Simulation summary

Within DFT-r2SCAN, an interstitial cobalt atom in Al4In2O9 (P-3c1) (remark: with one Al atom pushed out of its site) is found to have a partial atomic volume of a single added Co atom of 20.3 Å3.